BaCaMgTe3 (Cmcm); HSE06 + spin-orbit coupling; undoped conductivity over relaxation time (900 K): 2.5e-05 ×10¹⁸ per Ω m s
Cd2HgSeTe2 (C2); DFT (PBEsol); lowest optical phonon at the zone centre (negative if imaginary): 26.78 cm⁻¹; mean lattice thermal conductivity at 300 K: 0.532 W/(m K); mean lattice thermal conductivity at 300 K with a single isotope of each element: 0.533 W/(m K)
Rb$_2$NaEuF$_6$ (I4/m, tetragonal); DFT (r2SCAN); mean Bader charge (Rb): 0.91 e; mean Bader charge (Na): 0.90 e; mean Bader charge (Eu): 2.24 e; mean Bader charge (F): -0.83 e
Ir$_{0.75}$Ti$_{0.25}$O$_2$ (P4$_2$/mnm, tetragonal), disordered solid solution; DFT (r2SCAN); volume: 11 Å³ per atom